Calculated properties

monoclinic Ca$_{2}$Ag$_{2}$Hg [C2/m] | DFT (PBEsol) | net magnetic moment 0.00 μB/formula unit
orthorhombic Cs$_{3}$SbSe$_{4}$ [Pnma] | HSE06+D3 | net magnetic moment 0.00 μB/formula unit